Calculated properties

Task: estimate the vdW-DF3-opt2 result for Ga₂Rh (P4/mmm).
Answer: lowest optical phonon at the zone centre (negative if imaginary) 104.0 cm⁻¹

Q: What does r²SCAN give for ordered TiS₁.₇₅Te₀.₂₅ (R3m)?
A: The lowest optical phonon at the zone centre (negative if imaginary) is 81.79 cm⁻¹.